First-principles data

Q: What does DFT-PBEsol give for monoclinic RbCsK3F5 (#8)?
A: The cell volume V (20 atoms) is 417.7 Å³.

Q: What does DFT-r2SCAN give for monoclinic MgZnO2 (#8)?
A: The cell volume V is 283.7 Å³ and the number of formula units Z is 6.

Task: estimate the DFT-r2SCAN result for hexagonal TiIrP (#189).
Answer: cell volume V (Z = 3) 125.8 Å³

Task: estimate the r2SCAN+rVV10 result for tetragonal TlCu2Se2 (#139).
Answer: cell volume V (Z = 2) 206.7 Å³

Q: What does DFT-PBEsol give for cubic NiAl (#198)?
A: The cell volume V (Z = 4) is 95.89 Å³ and the volume per atom is 11.99 Å³.

Q: What does MACE-MPA-0 (machine-learned potential) give for trigonal YAgSe2 (#164)?
A: The cell volume V (Z = 1) is 97.87 Å³.

Q: What does DFT-r2SCAN give for orthorhombic Y3RuIr2In2Sn (#38)?
A: The cell volume V (Z = 2) is 380.5 Å³.

Task: estimate the DFT (LDA) result for C20H18N4 (P-1).
Answer: cell volume V 358.3 Å³ and number of formula units Z 1

Task: estimate the r2SCAN+U result for cubic TmCrF6 (#225).
Answer: cell volume V 523.5 Å³ and number of atoms in the cell 32

Task: estimate the MACE-MPA-0 (machine-learned potential) result for cubic Cr6Cu2CN (#225).
Answer: cell volume V (Z = 4) 436.5 Å³

Q: What does DFT-r2SCAN give for monoclinic KAgV2O6 (#15)?
A: The cell volume V is 601.2 Å³ and the number of atoms in the cell is 40.

Q: What does DFT (LDA) give for rhombohedral Sb2SeTe2 (#160)?
A: The cell volume V (hexagonal axes) is 441.2 Å³ and the number of atoms in the cell is 15.

Q: What does PET-OMat-S (machine-learned potential) give for tetragonal CdHgZn2S4 (#121)?
A: The cell volume V is 370.9 Å³ and the number of atoms in the cell is 16.

Task: estimate the r2SCAN+rVV10 result for Pd2HgSb2 (Pmmn).
Answer: cell volume V (20 atoms) 429.2 Å³ and volume per atom 21.46 Å³

Q: What does DFT-r2SCAN give for orthorhombic Y2Ni2Ag3 (#65)?
A: The cell volume V (14 atoms) is 264.0 Å³.

Task: estimate the DFT-PBE result for DyFe4Sb12 (Im-3).
Answer: cell volume V 770.1 Å³ and number of formula units Z 2